Calculated properties

## BaCdIO6 (No. 149)
DFT (r2SCAN) results
formation energy: -1.19 eV/atom

## Sr2AuN (strontium gold nitride) (No. 160)
hybrid DFT (HSE06) results
formation energy: -0.59 eV/atom

## ZrPtAl intermetallic (No. 189)
OFR2 results
remark: doubtful: it relaxed to a cell whose proportions differ from the given one's by over 8%
formation energy: -1.09 eV/atom

## K3NaN4F2 (No. 8)
DFT (PBEsol) results
formation energy: -1.13 eV/atom

## LaPtCu4 intermetallic (No. 216)
r2SCAN+SOC results
formation energy: -0.30 eV/atom

## Pd3AgCu3AuIn4 (P3m1)
DFT (PBEsol) results
formation energy: -0.20 eV/atom

## FeIr2 (I41/amd)
DFT (r2SCAN) results
formation energy: -0.09 eV/atom

## W4MoN5 (tungsten molybdenum nitride) (No. 187)
r2SCAN-L results
formation energy: -0.22 eV/atom

## chalcopyrite CuInSe2 (No. 122)
DFT (r2SCAN) results
formation energy: -0.56 eV/atom
experimental value: formation enthalpy = -200 kJ/mol

## Ca8PtAg2 (Cm)
DFT (r2SCAN) results
formation energy: -0.29 eV/atom

## Al2MoO5 (aluminum molybdenum oxide) (No. 194)
DFT (r2SCAN) results
formation energy: -2.68 eV/atom

## Sc2MgCo2 intermetallic (No. 71)
DFT (r2SCAN) results
formation energy: -0.10 eV/atom

## BaMo2O7 (barium molybdenum oxide) (No. 9)
DFT (r2SCAN) results
formation energy: -2.46 eV/atom

## VTiSi2C4 (No. 156)
DFT (PBEsol) results
formation energy: -0.06 eV/atom

## Mg2Sn2PAs3 (Pm)
PBEsol+D3(BJ) results
remark: doubtful: it includes the strain energy of another functional's geometry
formation energy: -0.18 eV/atom

## Hf3Ni2Cu intermetallic (No. 65)
DFT (r2SCAN) results
formation energy: -0.29 eV/atom

## CaRh2Al2 (P4/mbm)
DFT (PBEsol) results
formation energy: -0.78 eV/atom

## CoPdCu3Zn3 intermetallic (No. 160)
DFT (r2SCAN) results
formation energy: -0.14 eV/atom

## ZrRu5Si4 (P4/mmm)
hybrid DFT (HSE06) results
formation energy: -0.80 eV/atom

## SrMg2Y (Fm-3m)
WC results
formation energy: -0.04 eV/atom

## Ba3Ga2Si4 (barium gallium silicide) (No. 12)
DFT (r2SCAN) results
formation energy: -0.51 eV/atom

## SrRhAl4Si2 (strontium rhodium aluminum silicide) (No. 123)
SG4 results
formation energy: -0.54 eV/atom

## TaNi6Zn (P-6m2)
DFT-LDA results
remark: doubtful: it includes the strain energy of another functional's geometry
formation energy: -0.25 eV/atom

## K2UAs2Se6 (No. 2)
r2SCAN+rVV10 results
formation energy: -0.90 eV/atom